First-principles data

orthorhombic C16H8Se3 (No. 19) (lattice fixed to that of C16H8S3) was studied in PBE0-1/3, where its calculated min. direct gap equals 4.653 eV.